DFT results

With DFT-r2SCAN, we obtain for Co8Ga (I4/mmm) a position of the reflectivity dip of 420 nm and a reflectivity at the bottom of the spectral dip of 52 %.
Calculations on Sc4Ir2PdGa (R-3m) with DFT-r2SCAN yield a position of the reflectivity dip of 430 nm and a reflectivity at the bottom of the spectral dip of 32 %.